formula; symmetry; system; theory; remark; result
In1 N2 Sc1; P3m1, trigonal; (0001) plane strained biaxially by +3.6%, remaining dimensions unchanged; PBE; -; calculated smallest valence-to-conduction band gap at the same k-point 1.129 eV
10^19.7 cm⁻³ Na-doped SnS from growth at 300 °C and anion share 1; -; -; r²SCAN; in holes, at the solubility limit; log10 of the doping limit in cm⁻³ 20.09
Bi1 F5 Tl2; Amm2, orthorhombic; gap: HSE06, wavelength: 589, thickness: 500; r²SCAN+rVV10 with independent particles and HSE06's gap, at long wavelengths; -; "zero-frequency IPA refractive index n(0) 1.91; independent-particle birefringence Δn in the long-wavelength limit 0.142"
Hf2TiN; Amm2; -; PBEsol, fully quasi-harmonic; -; mean linear thermal expansion coefficient at 300 K (full QHA, PBEsol) 5.9 ×10⁻⁶ K⁻¹